Within LDA, the (001) surface of Rh (Fm-3m) (11.5 Å film) (remark: doubtful: it includes the strain energy of another functional's geometry) is found to have an E_surf of 3.00 J/m^2. Within r2SCAN, the (211) surface plane of CsCl-type InLa is found to have an E_surf of 0.87 J/m^2. Within r2SCAN, the (101) surface of DyLuS3 (Pnma) is found to have an E_surf of 0.74 J/m^2. Within PBEsol, the (0001) surface plane of PtMn3 (P63/mmc) (film thickness 8.0 Å) (remark: doubtful) is found to have an E_surf of 2.87 J/m^2. Within PBE, the (001) surface plane of ordered BaGe0.5Si0.5 (Pmmn) is found to have an E_surf of 0.24 J/m^2. The (0001) surface plane of Mo2P2O (R-3m) (film thickness 18.6 Å) was studied in PET-MAD-S 1.6 (machine-learned potential), where its E_surf equals 0.94 J/m^2. Within PET-OMat-S (machine-learned potential), the (001) surface plane of Co2SbAsSe2 (P21) (film thickness 11.6 Å) is found to have an E_surf of 0.78 J/m^2. The (150) surface of HfTiZnN (Cmcm) was studied in r2SCAN, where its E_surf equals 1.80 J/m^2. The (11-20) surface plane of ordered CdSe0.25Te0.75 (R3m) (film thickness 9.2 Å) was studied in PET-MAD-S 1.6 (machine-learned potential), where its E_surf equals 0.27 J/m^2. Within r2SCAN, the (110) surface plane of Rh7Ac3Li2 (Cm) is found to have an E_surf of 1.26 J/m^2. Within PET-OMat-S (machine-learned potential), the (001) surface plane of Ni2Co3 (C2/m) (film thickness 11.6 Å) is found to have an E_surf of 2.63 J/m^2. The (110) surface plane of NiCoFe2 (Pmmm) (film thickness 8.2 Å) was studied in PBEsol (remark: doubtful: it includes the strain energy of another functional's geometry), where its E_surf equals 2.76 J/m^2. Within r2SCAN+rVV10, the (101) surface plane of CaB2C2 (I4/mcm) is found to have an E_surf of 1.68 J/m^2. Within PBE, the (110) surface of BeCo (Pm-3m) (9.2 Å film) is found to have an E_surf of 2.73 J/m^2. The (11-20) surface plane of BiKO3 (R-3c) (film thickness 9.1 Å) was studied in PBE, where its E_surf equals 0.65 J/m^2. Within r2SCAN+D3(BJ), the (100) surface plane of ordered Si0.5Ge0.5O2 (P21) (film thickness 4.4 Å) (remark: doubtful: it includes the strain energy of another functional's geometry) is found to have an E_surf of 0.59 J/m^2. Within PBE, the (100) surface of TiNbGeSi3 (C2) (8.4 Å film) (remark: doubtful: it includes the strain energy of another functional's geometry) is found to have an E_surf of 1.78 J/m^2. The (001) surface plane of ZnCuTe2 (I-42d) was studied in PBE, where its E_surf equals 0.29 J/m^2. The (100) surface plane of InSc2YN4 (I-4m2) (film thickness 4.6 Å) was studied in PET-OMat-S (machine-learned potential), where its E_surf equals 0.83 J/m^2. Within r2SCAN, the (311) surface plane of Pd4SrRb (F-43m) is found to have an E_surf of 0.89 J/m^2. Within PBE, the (11-20) surface plane of SnPb4Se5 (R-3m) (film thickness 4.4 Å) is found to have an E_surf of 0.17 J/m^2. The (001) surface plane of Ru3Ta6Ca (P4/mmm) was studied in r2SCAN, where its E_surf equals 1.20 J/m^2. Within r2SCAN, the (10-1) surface plane of TlAuPd2Ra2 (Cm) is found to have an E_surf of 0.40 J/m^2. The (110) surface plane of WGeSi (I4mm) (film thickness 9.2 Å) was studied in PBEsol, where its E_surf equals 2.22 J/m^2.